barium diazide (Ba(N3)2) in P2_1/m was studied in r²SCAN, where its unit-cell volume equals 227.5 Å³ and its number of formula units Z equals 2.